r²SCAN predicts that La5B4N9 in Pbcm (at 300 K) has a lattice thermal conductivity along the a axis within a single 100 nm grain of 1.5 W/mK, a κL ∥ b (within one 100 nm grain) of 1.5 W/mK and a c-axis κph within one 100 nm crystallite of 1.8 W/mK. GGA-PBEsol gives HgCd3Te4 in R3m, no. 160 a lowest ω_opt(Γ) (< 0 if imaginary) of 19.97 cm-1. r2SCAN+rVV10 predicts that ZrHgI4 in C2/c, no. 15 has an EFG Vzz (Zr) of -2.24 ×10²¹ V/m², an EFG asymmetry parameter η at the Zr site of 0.49, a modulus of the zirconium nuclear quadrupole coupling e²Qq/h of 9.51 MHz and a highest ν_NQR(Zr) of 2.74 MHz. r2SCAN+rVV10 gives PdV2Te6 in C2/m a modulus of the vanadium nuclear quadrupole coupling e²Qq/h of 2.70 MHz and a highest ν_NQR(V) of 0.560 MHz. r²SCAN predicts that Mg3VCoNi in F-43m has a bulk modulus B of 86 GPa. r²SCAN predicts that YMgAl in P63/mmc has a formation energy from the elements of -0.32 eV per atom. r²SCAN gives Zn2Pt3Zr in P-3m1, no. 164 a ⟨V_Bader⟩(Zr) of 12.3 Å^3, a ⟨V_Bader⟩(Pt) of 20.4 Å^3 and a ⟨V_Bader⟩(Zn) of 10.9 Å^3. r2SCAN+U predicts that MnSi2B2O8 in P-31c, no. 163 (remark: the magnetic order is undecided) has a maximum local magnetic moment of 4.38 Bohr magnetons, a spontaneous magnetization of 0.45 T and a FM stabilisation energy against the most favourable competing order of 0.0 meV per magnetic atom.